Calculated properties

Compound, Space group, Method, Result
NiCuIn, Imma, SevenNet-0 (machine-learned potential), unit cell volume 200.2 Å³; number of formula units Z 4
ZnPd2In, Fm-3m, WC, unit cell volume (Z = 4) 249.0 Å³
CoSO4, Cmcm, PBEsol+U, unit cell volume (24 atoms) 263.0 Å³
PbSc2B2Se7, R32, r2SCAN, unit cell volume (hexagonal axes) 1231 Å³; number of atoms in the cell 36; volume per atom 34.20 Å³
ScTi4Ir5, P4/mmm, PET-OMAD-S (machine-learned potential), unit cell volume (Z = 1) 149.5 Å³
SrMg2F6, C2/m, PBEsol, unit cell volume 254.9 Å³; number of formula units Z 2; volume per atom 14.16 Å³
Ba2Mg3O5, Pmmm, r2SCAN, unit cell volume 1120 Å³; number of atoms in the cell 80; volume per atom 14.00 Å³
ordered Ga0.75Al0.25P, P-43m, HSE06, unit cell volume (8 atoms) 163.4 Å³; volume per atom 20.43 Å³